DFT results

## triclinic (OF2)(PF5) (space group No. 2)
HSE06 hybrid DFT results
theoretical smallest valence-to-conduction band separation at the same k-point: 6.01 eV

## monoclinic RbBa2CrBr8 (space group No. 10)
r2SCAN+U+rVV10 results
distance to the convex hull: 62 meV/atom
density: 4.16 g/cm^3

## rhombohedral BaMn2(PO4)2 (space group No. 148)
r2SCAN+U results
mean on-site interatomic force constant (IFC) for Ba: 67 N/m
mean on-site interatomic force constant (IFC) for Mn: 144 N/m
mean on-site interatomic force constant (IFC) for P: 985 N/m
mean on-site interatomic force constant (IFC) for O: 315 N/m

## rhombohedral InB3N3P (space group No. 160)
PET-OMat-S (machine-learned potential) results
lowest q = 0 optical phonon frequency ν_opt (minus sign if imaginary): 90.48 1/cm

## tetragonal Tl2CuPdF6 (space group No. 139)
r2SCAN+U results
average Bader charge of Tl: 0.89 e
average Bader charge of Cu: 1.42 e
average Bader charge of Pd: 1.31 e
average Bader charge of F: -0.75 e

## monoclinic Pd8Ga2Si (space group No. 12)
r2SCAN meta-GGA results
real relative permittivity (n² − k²) at 633 nm: -5.1
ε″(633 nm): 20

## rhombohedral NiPt2Ge4 (space group No. 166)
r2SCAN meta-GGA results
volume per atom: 16.6 Å³/atom

## tetragonal Sr2Cu4As3P (space group No. 115)
r2SCAN meta-GGA results
DOS at the Fermi level: 0.35 per eV per atom

## Y6SiS5 (space group C2/m)
r2SCAN meta-GGA results
11 component of the elastic stiffness tensor in Voigt notation: 162 GPa
12 component of the elastic stiffness tensor in Voigt notation: 46.6 GPa
13 component of the elastic stiffness tensor in Voigt notation: 63.5 GPa
22 component of the elastic stiffness tensor in Voigt notation: 160 GPa
23 component of the elastic stiffness tensor in Voigt notation: 64.3 GPa
33 component of the elastic stiffness tensor in Voigt notation: 143 GPa

## monoclinic ScAl3N4 (010) [wurtzite (11-20)] deposited on monoclinic BiO2 (100)
r2SCAN+rVV10 results
W_sep: 1.92 J/m²
shortest nearest-neighbor distance across the interface: 1.74 Å
interfacial dipole shift: 0.14 eV

## cubic NiInSb (space group No. 216)
r2SCAN meta-GGA results
real relative permittivity (n² − k²) at 633 nm: 11
ε″(633 nm): 44

## tetragonal ScFe4Co3 (space group No. 123)
r2SCAN meta-GGA results
highest magnetic moment on any atom: 3.08 μ_B
magnetisation μ0M: 0.00 T
magnitude of the spin polarization at the Fermi level: 0.00 %
FM stabilisation energy against the most favourable competing order: -11 meV per magnetic atom

## tetragonal Nb2MoRu4Ag (space group No. 123)
MACE-MPA-0 (machine-learned potential) results
Hill shear modulus: 71.16 GPa
E_Hill: 194.4 GPa
elastic stiffness constant C11: 335.3 GPa
elastic stiffness constant C12: 163.6 GPa
elastic stiffness constant C13: 225.3 GPa
elastic stiffness constant C33: 280.6 GPa

## monoclinic MnPtCu4 (space group No. 12)
r2SCAN meta-GGA results
DOS at the Fermi level: 0.34 per eV per atom

## monoclinic Y2ZnMnO6 (space group No. 14)
r2SCAN+U results
VB effective density of states at 300 K: 4e+20 cm⁻³
VB1–VB2 splitting in the spin channel of the VBM: 0.00 eV
energy distance to the opposite-spin VBM: 0.03 eV

## orthorhombic ReWMo2Se8 (space group No. 44)
rev-vdW-DF2 results
formation energy from the elements: -0.51 eV/atom